Computed values

* amorphous Zr54Nb46: DFT (r2SCAN) (remark: a learned potential made the glass; some cells are partly ordered) DOS at EF 1.1 per eV per atom, γ_bare 3.0 ×10⁻⁴ k_B/K per atom